Computed values

Within r²SCAN, La₁₂Co₅Ru [C2/m] is found to have a superconducting gap variation over the Fermi surface (r2SCAN) of 19 %, an intrinsic coherence length ξ0 of 24.1 nm, a λL (clean limit, r2SCAN) of 112 nm, a λep⟨(ħω)²⟩ with the r²SCAN functional of 58 meV² and an Allen-Dynes logarithmic average frequency ωln calculated with the r2SCAN functional of 3.9 meV.